Computed values

Crystal  Space group  Functional  Result
vanadium sesquioxide (V2O3)  P-1, triclinic  r2SCAN+U shifted to the HSE06 gap  calculated E_onset − Eg 0.10 eV; threshold energy for direct absorption of 10 per micrometer 3.11 eV; direct-transition absorption coefficient α(589 nm) 0.00 per μm; η_max of an ideal 0.5 μm thick solar cell (direct transitions only) 9.9 %
Cu(C4H4N2)(SCN)  P21  r2SCAN+rVV10 shifted to the HSE06 gap  calculated E_onset − Eg 0.04 eV; threshold energy for direct absorption of 10 per micrometer 3.61 eV; direct-transition absorption coefficient α(589 nm) 0.00 per μm; η_max of an ideal 0.5 μm thick solar cell (direct transitions only) 10.9 %
CsOs(PO4)2  P-3, trigonal  r2SCAN shifted to the HSE06 gap  calculated E_onset − Eg 0.13 eV; threshold energy for direct absorption of 10 per micrometer 2.93 eV; direct-transition absorption coefficient α(589 nm) 0.00 per μm; η_max of an ideal 0.5 μm thick solar cell (direct transitions only) 12.1 %
Mn(CO3)(SO4)  P21/m, monoclinic  r2SCAN+U+rVV10 shifted to the HSE06 gap  calculated E_onset − Eg 0.32 eV; threshold energy for direct absorption of 10 per micrometer 3.32 eV; direct-transition absorption coefficient α(589 nm) 0.00 per μm; η_max of an ideal 0.5 μm thick solar cell (direct transitions only) 11.7 %
Ba3Co(CN)3  P63/m  r2SCAN shifted to the HSE06 gap  calculated E_onset − Eg 0.69 eV; threshold energy for direct absorption of 10 per micrometer 2.06 eV; direct-transition absorption coefficient α(589 nm) 14 per μm; η_max of an ideal 0.5 μm thick solar cell (direct transitions only) 14.2 %
tin thiohypodiphosphate (Sn2P2S6)  P21/c, monoclinic  r2SCAN shifted to the HSE06 gap  calculated E_onset − Eg 0.31 eV; threshold energy for direct absorption of 10 per micrometer 2.96 eV; direct-transition absorption coefficient α(589 nm) 0.00 per μm; η_max of an ideal 0.5 μm thick solar cell (direct transitions only) 7.5 %
KAgZrS3  P21/m, monoclinic  r2SCAN shifted to the HSE06 gap  calculated E_onset − Eg 0.68 eV; threshold energy for direct absorption of 10 per micrometer 2.98 eV; direct-transition absorption coefficient α(589 nm) 0.54 per μm; η_max of an ideal 0.5 μm thick solar cell (direct transitions only) 14.5 %
IrSi3P3  P21, monoclinic  r2SCAN shifted to the HSE06 gap  calculated E_onset − Eg 0.29 eV; threshold energy for direct absorption of 10 per micrometer 2.57 eV; direct-transition absorption coefficient α(589 nm) 0.00 per μm; η_max of an ideal 0.5 μm thick solar cell (direct transitions only) 13.9 %
CoIn2Te4  I-42m, tetragonal  r2SCAN+rVV10 shifted to the HSE06 gap  calculated E_onset − Eg 0.29 eV; threshold energy for direct absorption of 10 per micrometer 2.03 eV; direct-transition absorption coefficient α(589 nm) 17 per μm; η_max of an ideal 0.5 μm thick solar cell (direct transitions only) 22.3 %
Ba2Zn2P2O  C2/m, monoclinic  r2SCAN shifted to the HSE06 gap  calculated E_onset − Eg 0.55 eV; threshold energy for direct absorption of 10 per micrometer 2.81 eV; direct-transition absorption coefficient α(589 nm) 0.46 per μm; η_max of an ideal 0.5 μm thick solar cell (direct transitions only) 15.2 %
Sr2HgOsO6  R3, rhombohedral  r2SCAN shifted to the HSE06 gap  calculated E_onset − Eg 0.05 eV; threshold energy for direct absorption of 10 per micrometer 1.47 eV; direct-transition absorption coefficient α(589 nm) 29 per μm; η_max of an ideal 0.5 μm thick solar cell (direct transitions only) 30.4 %
Ba2CdSe3  Pnma  r2SCAN+rVV10 shifted to the HSE06 gap  calculated E_onset − Eg 0.09 eV; threshold energy for direct absorption of 10 per micrometer 3.38 eV; direct-transition absorption coefficient α(589 nm) 0.00 per μm; η_max of an ideal 0.5 μm thick solar cell (direct transitions only) 9.0 %
AcBiOSe2  P4/nmm, tetragonal  r2SCAN+rVV10 shifted to the HSE06 gap  calculated E_onset − Eg 0.00 eV; threshold energy for direct absorption of 10 per micrometer 1.41 eV; direct-transition absorption coefficient α(589 nm) 48 per μm; η_max of an ideal 0.5 μm thick solar cell (direct transitions only) 31.5 %
La4Se7S  P1, triclinic  r2SCAN+rVV10 shifted to the HSE06 gap  calculated E_onset − Eg 1.17 eV; threshold energy for direct absorption of 10 per micrometer 1.78 eV; direct-transition absorption coefficient α(589 nm) 31 per μm; η_max of an ideal 0.5 μm thick solar cell (direct transitions only) 5.4 %
Pd2PoO4  I41/a, tetragonal  r2SCAN shifted to the HSE06 gap  calculated E_onset − Eg 0.07 eV; threshold energy for direct absorption of 10 per micrometer 2.20 eV; direct-transition absorption coefficient α(589 nm) 7.7 per μm; η_max of an ideal 0.5 μm thick solar cell (direct transitions only) 28.5 %
HgNiF2  Fdd2, orthorhombic  r2SCAN+U shifted to the HSE06 gap  calculated E_onset − Eg 0.27 eV; threshold energy for direct absorption of 10 per micrometer 2.81 eV; direct-transition absorption coefficient α(589 nm) 2.7 per μm; η_max of an ideal 0.5 μm thick solar cell (direct transitions only) 22.2 %
CaAgBiTe3  P21/m, monoclinic  r2SCAN shifted to the HSE06 gap+SOC  calculated E_onset − Eg 0.28 eV; threshold energy for direct absorption of 10 per micrometer 1.39 eV; direct-transition absorption coefficient α(589 nm) 43 per μm; η_max of an ideal 0.5 μm thick solar cell (direct transitions only) 16.2 %
VO(OH)  Pnma  r2SCAN+U shifted to the HSE06 gap  calculated E_onset − Eg 0.01 eV; threshold energy for direct absorption of 10 per micrometer 2.65 eV; direct-transition absorption coefficient α(589 nm) 0.00 per μm; η_max of an ideal 0.5 μm thick solar cell (direct transitions only) 13.5 %
SrCaMgBi2  Cmc21  r2SCAN shifted to the HSE06 gap+SOC  calculated E_onset − Eg 0.50 eV; threshold energy for direct absorption of 10 per micrometer 1.71 eV; direct-transition absorption coefficient α(589 nm) 23 per μm; η_max of an ideal 0.5 μm thick solar cell (direct transitions only) 1.4 %
AcSeCl  Pnma, orthorhombic  r2SCAN+rVV10 shifted to the HSE06 gap  calculated E_onset − Eg 0.73 eV; threshold energy for direct absorption of 10 per micrometer 4.47 eV; direct-transition absorption coefficient α(589 nm) 0.00 per μm; η_max of an ideal 0.5 μm thick solar cell (direct transitions only) 2.6 %
Ni5Nb(PO4)6  R3, rhombohedral  r2SCAN+U shifted to the HSE06 gap  calculated E_onset − Eg 0.10 eV; threshold energy for direct absorption of 10 per micrometer 1.23 eV; direct-transition absorption coefficient α(589 nm) 17 per μm; η_max of an ideal 0.5 μm thick solar cell (direct transitions only) 30.3 %
SrEuHf2O6  Cmmm, orthorhombic  r2SCAN shifted to the HSE06 gap  calculated E_onset − Eg 0.14 eV; threshold energy for direct absorption of 10 per micrometer 7.03 eV; direct-transition absorption coefficient α(589 nm) 0.00 per μm; η_max of an ideal 0.5 μm thick solar cell (direct transitions only) 13.2 %
K2TlVTe4  I-42m  r2SCAN+rVV10 shifted to the HSE06 gap  calculated E_onset − Eg 0.05 eV; threshold energy for direct absorption of 10 per micrometer 2.04 eV; η_max of an ideal 0.5 μm thick solar cell (direct transitions only) 29.8 %
Cs2WBr2F4  I4/mmm  r2SCAN+U+rVV10 shifted to the HSE06 gap  calculated E_onset − Eg 1.41 eV; threshold energy for direct absorption of 10 per micrometer 5.23 eV; direct-transition absorption coefficient α(589 nm) 0.00 per μm; η_max of an ideal 0.5 μm thick solar cell (direct transitions only) 0.1 %
CsNaSb  I4/mmm, tetragonal  r2SCAN+rVV10 shifted to the HSE06 gap  calculated E_onset − Eg 0.38 eV; threshold energy for direct absorption of 10 per micrometer 2.30 eV; direct-transition absorption coefficient α(589 nm) 7.9 per μm; η_max of an ideal 0.5 μm thick solar cell (direct transitions only) 10.4 %
C10H18P2Pb  C2/c, monoclinic  r2SCAN+rVV10 shifted to the HSE06 gap  calculated E_onset − Eg 0.58 eV; threshold energy for direct absorption of 10 per micrometer 3.35 eV; direct-transition absorption coefficient α(589 nm) 0.00 per μm; η_max of an ideal 0.5 μm thick solar cell (direct transitions only) 4.2 %
Ag2PdGaF6  P-1, triclinic  r2SCAN shifted to the HSE06 gap  calculated E_onset − Eg 0.30 eV; threshold energy for direct absorption of 10 per micrometer 3.18 eV; direct-transition absorption coefficient α(589 nm) 0.00 per μm; η_max of an ideal 0.5 μm thick solar cell (direct transitions only) 10.9 %
K3Sc2USe6  C2/m, monoclinic  r2SCAN+rVV10 shifted to the HSE06 gap  calculated E_onset − Eg 0.02 eV; threshold energy for direct absorption of 10 per micrometer 1.31 eV; direct-transition absorption coefficient α(589 nm) 3.1 per μm; η_max of an ideal 0.5 μm thick solar cell (direct transitions only) 29.4 %
BaCaAs2  P-62m, hexagonal  r2SCAN+rVV10 shifted to the HSE06 gap  calculated E_onset − Eg 1.03 eV; threshold energy for direct absorption of 10 per micrometer 2.24 eV; direct-transition absorption coefficient α(589 nm) 6.7 per μm; η_max of an ideal 0.5 μm thick solar cell (direct transitions only) 7.4 %
CeBrCl3  C2/m, monoclinic  r2SCAN+rVV10 shifted to the HSE06 gap  calculated E_onset − Eg 0.16 eV; threshold energy for direct absorption of 10 per micrometer 2.11 eV; direct-transition absorption coefficient α(589 nm) 9.7 per μm; η_max of an ideal 0.5 μm thick solar cell (direct transitions only) 22.8 %
ThOTe  P4/nmm  r2SCAN shifted to the HSE06 gap  calculated E_onset − Eg 0.25 eV; threshold energy for direct absorption of 10 per micrometer 2.56 eV; direct-transition absorption coefficient α(589 nm) 7.2 per μm; η_max of an ideal 0.5 μm thick solar cell (direct transitions only) 24.4 %
CdMnPoO6  P-31c  r2SCAN shifted to the HSE06 gap  calculated E_onset − Eg 0.38 eV; threshold energy for direct absorption of 10 per micrometer 3.16 eV; direct-transition absorption coefficient α(589 nm) 0.00 per μm; η_max of an ideal 0.5 μm thick solar cell (direct transitions only) 5.7 %